{"compound": "Cs2Zr11NbTe8", "space_group": "Cmmm", "method": "r2SCAN", "total spin moment per formula unit [μB]": 0.00}
{"compound": "Sn5PbPt3", "space_group": "C2/c, No. 15", "method": "r2SCAN", "magnetic moment per formula unit [μB]": 0.00}